BaSc2(P2O7)2 (P-1)
functional: r2SCAN
average on-site force constant of Ba: 63 N/m
average on-site force constant of Sc: 278 N/m
average on-site force constant of P: 1028 N/m
average on-site force constant of O: 363 N/m

Ba1 O7 P2 Pd1 (Pnma)
functional: r2SCAN
bulk modulus divided by modulus of rigidity: 1.50
longitudinal sound velocity: 3.83 km/s
transverse speed of sound: 2.27 km/s
average elastic wave velocity vm: 2.52 km/s
θ_Debye: 306 K
minimum lattice thermal conductivity κ_min: 0.78 W/mK

CaP2 (P21/m)
functional: MACE-MPA-0 (machine-learned potential)
heat of formation: -0.7 eV/atom

F1 O1 Y1 (P2₁/c)
functional: r2SCAN
high-frequency dielectric constant: 3.07
ionic contribution to the dielectric constant: 6.80
optical refractive index: 1.75
optical birefringence: 0.116
reflectivity below the band gap: 0.075
electronic polarizability αe: 4.14 Å³ per formula unit
measured: F1 O1 Y1 (orthorhombic): refractive index = 1.76 (at 589 nm)

Ba2CaMoO6 (Fm-3m)
functional: r2SCAN
G: 68.5 GPa
Young's modulus (Y): 173 GPa
Poisson ratio: 0.27
D_calc: 5.70 g/cc
bulk modulus: 123 GPa
universal elastic anisotropy index: 0.22

Ca2SnO4 (Pbam)
functional: r2SCAN
magnetic moment per atom: 0.0 Bohr magnetons per atom

C1 Mn1 Na1 (P4/nmm)
functional: r2SCAN
calculated bandgap: 0.0 eV

CaMg2Bi2 (P-3m1), electrons
functional: r2SCAN + spin-orbit coupling
remark: The undoped crystal's own electrons and holes change the coefficient by 10 μV/K or more up to 10¹⁸ per cm³ at 600 K and up to 10¹⁹ at 900 K, and the second set's often at heavier doping and lower temperature too. Those values hang on the gap, and on giving electrons and holes the same relaxation time. r2SCAN usually makes a gap too narrow. HSE06 gives these bands a gap of 0.51 eV
Seebeck coefficient α for a doping density of 1e+18/cm³ at 900 K: -136 μV/K
Seebeck coefficient α for a doping density of 1e+19/cm³ at 900 K: -398 μV/K
Seebeck coefficient α for a doping density of 1e+20/cm³ at 900 K: -277 μV/K
Seebeck coefficient α for a doping density of 1e+21/cm³ at 900 K: -106 μV/K

BaV2F12 (C2)
functional: r2SCAN+rVV10
conduction-band effective mass: 42.00 m_e

UPdSn (P63/mmc)
functional: r2SCAN
heat of formation: -0.6 eV/atom

amorphous As₁₃Te₈₇ (at.%)
functional: r2SCAN+rVV10
remark: a learned potential made the glass
constant-volume specific heat (harmonic approximation, 100 K): 0.174 J g⁻¹ K⁻¹
constant-volume specific heat (harmonic approximation, 150 K): 0.190 J g⁻¹ K⁻¹
constant-volume specific heat (harmonic approximation, 200 K): 0.197 J g⁻¹ K⁻¹
constant-volume specific heat (harmonic approximation, 250 K): 0.200 J g⁻¹ K⁻¹
constant-volume specific heat (harmonic approximation, 300 K): 0.202 J g⁻¹ K⁻¹
constant-volume specific heat (harmonic approximation, 400 K): 0.204 J g⁻¹ K⁻¹

Au1 Cr1 Pt6 (P4/mmm)
functional: r2SCAN
logarithmic volume derivative of the magnetic moment: 0.95
bulk modulus: 236 GPa

Cu4 P10 Sn1 (R3m)
functional: r2SCAN
average linear thermal expansion coefficient at 300 K: 9.6 ppm/K
mean αL (300–1000 K): 10.6 ppm/K
fully quasi-harmonic thermal expansion coefficient at 300 K: 10.0 ppm/K
average Gruneisen parameter at 300 K: 0.96
isochoric temperature derivative of pressure at 300 K: 1.9 MPa/K
ZPE-induced relative change in equilibrium volume: 0.60 % of volume

C₅H₁₂ClN (P2₁/c)
functional: r2SCAN+rVV10 shifted to the HSE06 gap
index of refraction at 589 nm for light polarized 19° from the c-axis: 1.58
refractive index at 589 nm for light polarized along b: 1.69
principal refractive index at 589 nm (10° from a): 1.70

Cu1 Se2 Tm1 (P3m1)
functional: r2SCAN+rVV10
G: 32 GPa
Young's modulus (Y): 83 GPa

monoclinic ScOF (P21/c)
functional: HSE06
calculated bandgap: 6.4 eV

Sc2Pd9Cu (P4/mmm)
functional: r2SCAN
bulk modulus: 164 GPa

Zr6PtSb2 (P-62m)
functional: PBEsol + spin-orbit coupling
dimensionless electron–phonon coupling (EPC) strength λ: 0.37
percentage of the electron-phonon coupling constant λ from the three lowest branches: 28 %
superconducting critical temperature Tc: 0.15 K
anisotropic superconducting transition temperature: 0.18 K
Tc (McMillan): 0.17 K
superconducting transition temperature from the Allen–Dynes formula: 0.18 K

Bi2 Co1 Zr4 (I4/mcm)
functional: r2SCAN
Zr-site Vzz: 5.29 ×10²¹ V/m²
(Vxx − Vyy)/Vzz at the Zr site: 0.10
magnitude of CQ(Zr): 22.5 MHz
highest-frequency Zr NQR line: 6.73 MHz
Co-site Vzz: 4.24 ×10²¹ V/m²
(Vxx − Vyy)/Vzz at the Co site: 0.00

Co2 Ge2 La1 (I4/mmm), (116) surface plane
functional: r2SCAN
surface formation energy: 1.3 J/m^2

Co1 K1 O2 (P4/nmm), temperature: 300
functional: Boltzmann equation in PET-OMat, on a structure that the potential relaxed and DFT didn't
direction-averaged lattice thermal conductivity at 300 K from the phonon BTE with a machine-learning interatomic potential: 6.51 W/mK
phonon thermal conductivity in the direction of highest conductivity at 300 K from Boltzmann transport calculations with an ML potential: 7.86 W/mK
LTC in the most thermally resistive direction at 300 K from the phonon Boltzmann equation with MLIP force constants: 3.81 W/mK
lattice thermal conductivity anisotropy ratio κ_max/κ_min at 300 K (BTE, machine-learned potential): 2.06
orientation-averaged phonon thermal conductivity at 300 K excluding phonon-isotope scattering (BTE with MLIP force constants): 6.54 W/mK
MLIP-BTE average phonon linewidth normalized by frequency at 300 K: 2.60 %

Ti2AsSe2 (R-3m)
functional: r2SCAN+rVV10
Ti-site Vzz: -1.02 ×10²¹ V/m²
(Vxx − Vyy)/Vzz at the Ti site: 0.00
magnitude of CQ(Ti): 6.11 MHz
highest-frequency Ti NQR line: 1.31 MHz
As-site Vzz: -3.06 ×10²¹ V/m²
(Vxx − Vyy)/Vzz at the As site: 0.00

chalcopyrite-type CuPN₂, -3.6% uniaxial strain along [001]
functional: PBEsol
lowest q = 0 optical phonon frequency ν_opt (minus sign if imaginary): 112.0 cm⁻¹
average electronic part of the relative permittivity: 6.807
zero-frequency electronic refractive index (directional average): 2.609
birefringence (ne − no): -0.064

Al1 In1 Sr2 Te5 (Cmc2₁)
functional: r2SCAN+rVV10 shifted to the HSE06 gap
refractive index along the a axis at 589 nm: 3.46
refractive index at 589 nm for light polarized along b: 3.14
refractive index nc at 589 nm: 2.96

Rb2 S6 Tb3 Tl1 (C2/m)
functional: MACE-MPA-0+D3(BJ) (machine-learned potential)
bulk modulus: 43 GPa

Rh4BiSb12 (Im-3)
functional: r2SCAN
Rh-site Vzz: -1.97 ×10²¹ V/m²
(Vxx − Vyy)/Vzz at the Rh site: 0.00
Bi-site Vzz: 0.00 ×10²¹ V/m²
Sb-site Vzz: -17.5 ×10²¹ V/m²
(Vxx − Vyy)/Vzz at the Sb site: 0.75
magnitude of CQ(Sb): 229 MHz

Ba2 Cl7 Sc1 (P2₁/c)
functional: r2SCAN+rVV10
E_above_hull: 8 meV/atom
energy of cohesion: 4.60 eV/atom
D_calc: 3.43 g/cc

Mg3Ag2Al (P4/mmm)
functional: r2SCAN
bare plasma frequency ωpl: 6.98 eV
Fermi-surface rms average of vF: 11.1 ×10⁵ m/s
λ × ρ0: 11.8 ×10⁻¹⁶ Ω m²
smallest principal plasma frequency: 6.94 eV
max. plasma freq.: 7.00 eV
resistivity–mean free path product along the best axis: 11.7 ×10⁻¹⁶ Ω m²

Cu2 Ge1 Mg1 Te4 (I4̄2m)
functional: r2SCAN+rVV10
vibrational free energy F_vib at T = 50 K: 24 meV/atom
vibrational free energy F_vib at T = 100 K: 18 meV/atom
vibrational free energy F_vib at T = 200 K: -7 meV/atom
vibrational free energy F_vib at T = 298 K: -43 meV/atom
vibrational free energy F_vib at T = 600 K: -197 meV/atom
vibrational free energy F_vib at T = 1000 K: -462 meV/atom

Ru3 Sb2 Zr2 (R3m), n-type carriers
functional: r2SCAN + spin-orbit coupling
remark: The undoped crystal's own electrons and holes change the coefficient by 10 μV/K or more up to 10¹⁹ per cm³ at 600 K and up to 10²⁰ at 900 K, and the second set's often at heavier doping and lower temperature too. Those values, of which some even have their sign reversed, hang on the gap, and on giving electrons and holes the same relaxation time. HSE06 gives these bands a gap of 1.15 eV
Seebeck coefficient α for a doping density of 1e+18/cm³ at 300 K: -794 μV/K
Seebeck coefficient α for a doping density of 1e+19/cm³ at 300 K: -595 μV/K
Seebeck coefficient α for a doping density of 1e+20/cm³ at 300 K: -398 μV/K
Seebeck coefficient α for a doping density of 1e+21/cm³ at 300 K: -210 μV/K

I1 Mn1 Sb1 Se2 (C2/m), at 300 K
functional: r2SCAN+rVV10
phonon thermal conductivity in the a direction inside one 100 nm grain: 0.65 W/mK
κL along b in a single 100 nm grain: 1.4 W/mK
c-axis lattice thermal conductivity of a single 100 nm grain: 0.63 W/mK

Pd8Se (I4/mmm)
functional: r2SCAN+rVV10
G: 26 GPa
Young's modulus (Y): 74 GPa